Computed values

compound & space group & method & unit cell volume [Å³] & number of formula units Z & volume per atom [Å³] \\
\hline
In3Al2P3Sb2 & Imm2 & PBEsol & 532.6 & 2 & 26.63 \\